RuYK2O6 in Fm-3m was studied in r²SCAN, where its unit cell volume (40 atoms) equals 555.5 Å³.
Within r²SCAN, Mn2RaP2 in I4/mmm is found to have a unit cell volume (Z = 2) of 222.5 Å³.
Within GGA-PBE, In3V2Er12 in I4/mmm is found to have a unit cell volume of 928.5 Å³, a number of atoms in the cell of 34 and a volume per atom of 27.31 Å³.
Al2NiIr2CoHf2 in P-4m2 was studied in GGA-PBEsol, where its unit cell volume equals 116.9 Å³ and its number of atoms in the cell equals 8.